DFT results

O3 Pd1 S1 (P2₁/m, monoclinic) | r²SCAN+rVV10 | vdW-corrected r2SCAN phonon thermal conductivity κph in the direction of best heat conduction at 300 K: 10.6 W/mK